Calculated properties

GeHf$_3$Rh$_3$Si$_2$ in P$\bar{6}$
functional: MACE-MPA-0 (machine-learned potential)
remark: doubtful: the cell and its end members may not have kept one structure
formation energy referenced to the P$\bar{6}$2m phases of HfRhGe and HfRhSi: -4.990 meV/atom